When monoclinic AsBi2SeY4 (space group P2/m) is calculated with r2SCAN+rVV10, the formation energy is -1.5 eV/atom.

When rhombohedral F12Hf3ORb2 (space group R-3m) is calculated with r2SCAN, the formation energy is -3.9 eV/atom.

When tetragonal GaGeHf4 (space group I422) is calculated with r2SCAN, the formation energy is -0.6 eV/atom.

When tetragonal Cl4Cs3Tl (space group I4/mmm) is calculated with PBEsol, the formation energy is -1.8 eV/atom.

When Ba2CaB2S6 (space group C2/m) is calculated with MS-PBEl (remark: doubtful: it includes the strain energy of another functional's geometry), the formation energy is -1.5 eV/atom.

We ran r2SCAN on Ga2B2P3Sb (space group R3m) and found that its formation energy is -0.2 eV/atom.

We ran HSE06 on triclinic Ag2GeS2Se2Sr (space group P1) (P1-ordered, unlike-pair fraction 56%) and found that its formation energy is -0.8 eV/atom.

We ran r2SCAN+D4 on orthorhombic MoRhTe4 (space group Pmn21) and found that its formation energy is -0.3 eV/atom.

We ran PBEsol on orthorhombic Pb2Sn2Te5Zn (space group Imm2) and found that its formation energy is -0.3 eV/atom.

We ran LDA on trigonal Ni2ReTe6 (space group P-31m) and found that its formation energy is -0.1 eV/atom.

When monoclinic Cs2Li2PaSe4 (space group C2/m) is calculated with r2SCAN+rVV10, the formation energy is -1.6 eV/atom.

When orthorhombic NiS5Ta2 (space group Cmcm) is calculated with revTPSS, the formation energy is -0.9 eV/atom.

When orthorhombic MgPr2Sn4 (space group Pnma) is calculated with PBEsol, the formation energy is -0.6 eV/atom.

When orthorhombic AlPdPt (space group Pnma) is calculated with r2SCAN, the formation energy is -0.9 eV/atom.

When rhombohedral Nb3Pt2Ta3 (space group R32) (superlattice with a 1 + 1 repeat) is calculated with HSE06 (remark: doubtful: it includes the strain energy of another functional's geometry), the formation energy is -0.5 eV/atom.

When tetragonal Ag2BaP2 (space group I4/mmm) is calculated with PET-OMAD-S (machine-learned potential), the formation energy is -0.5 eV/atom.

When monoclinic Ba2CaSe6Ta (space group C2/m) is calculated with LDA (remark: doubtful: it includes the strain energy of another functional's geometry), the formation energy is -1.4 eV/atom.

We ran LDA on orthorhombic CdCsF5Rb2 (space group Immm) (remark: doubtful: it includes the strain energy of another functional's geometry) and found that its formation energy is -2.7 eV/atom.

We ran LDA on InSiS3 (space group P-31m) and found that its formation energy is -0.7 eV/atom.

When orthorhombic Cd5Mg5Y2 (space group Pmma) (superlattice with a 2 + 2 repeat) is calculated with vdW-DF2 (remark: doubtful: it includes the strain energy of another functional's geometry), the formation energy is -0.1 eV/atom.

When monoclinic Ag2Bi2CuFr3 (space group C2/m) is calculated with HSE06, the formation energy is -0.2 eV/atom.

We ran PBEsol on Hf3MoC2Si2 (space group P3m1) and found that its formation energy is -0.7 eV/atom.

When tetragonal In4PdZn (space group P4/mmm) is calculated with PBEsol, the formation energy is -0.2 eV/atom.

When orthorhombic MgS2Y4 (space group Cmcm) is calculated with PBEsol, the formation energy is -1.2 eV/atom.